First-principles data

compound & symmetry & system & functional & electronic permittivity by independent particles on HSE06's bands \\
\hline
CuMgInTe$_3$ & Cm, monoclinic & wavelength: 589 & HSE06 with independent particles & 7.19 \\